DFT results

crystal & space group & system & method & result \\
\hline
C4H12N12Na2O6 & C2/m & - & r2SCAN+rVV10 shifted to the HSE06 gap & refractive index at long wavelengths 1.71; electronic permittivity 2.92; refractive index at 589 nm 1.76; birefringence at long wavelengths 0.471; birefringence at 589 nm 0.538; Abbe number 18 \\
P42/nmc ZrO2(100) on Ibam Na3AgO2(001) & - & - & r2SCAN+rVV10 with HSE06 band edges & valence offset (film less substrate) -1.97 eV; conduction offset (film less substrate) 1.42 eV \\
M'-type ErTaO$_{4}$ & - & - & r2SCAN meta-GGA & strongest Raman line 820 cm-1; strongest Raman line percent of area 31; strongest Raman line efficiency 230 ×10⁻⁹ per cm per sr; total Raman efficiency 730 ×10⁻⁹ per cm per sr; mean electronic permittivity 4.33 \\
hexagonal La2O3 & P-3m1 & Al on La's site next to Zr on La's site & HSE06 hybrid DFT & metastable transition level above valence band (+1/0) 4.77 eV; metastable transition level below conduction band (+1/0) 0.53 eV; metastable transition level above valence band (0/-1) 4.56 eV; metastable transition level below conduction band (0/-1) 0.75 eV \\